Computed values

Within r2SCAN+U, VSnSrF$_6$ (P$\bar{3}$1c, trigonal) (remark: has imaginary modes; without LO-TO splitting) is found to have an ω$_{max}$(Γ) of 437 cm^-1.
Within r2SCAN with HSE06 band edges, interstitial H ($\mathrm{H_{i}}$) in LiSbF$_6$ (R$\bar{3}$, rhombohedral) is found to have a zero-phonon line for hole capture in charge state 0 of 5.88 eV, a relaxation energy E$_{rel}$ (hole capture, initial charge 0) of 2.28 eV, an average phonon energy for hole capture in charge state 0 of 71 meV, a lower limit on the Huang–Rhys factor for hole capture by a center of charge 0 of 31.9, a classical NMP hole-capture barrier (initial charge state 0) of 1.43 eV and an emission peak energy for radiative hole capture in charge state 0 of 3.60 eV.